First-principles data

Crystal  Space group  Method  Result
Pt1 Zr2  I4/mcm, #140  r2SCAN meta-GGA  field gradient Vzz (Zr) 8.07 ×10²¹ V/m²; field gradient's asymmetry (Zr) 0.72; quadrupole coupling size (Zr) 34.3 MHz; highest NQR line (Zr) 9.51 MHz
Al1 O6 Y3  R-3, #148  r2SCAN meta-GGA  mean electron mass 1.70 electron masses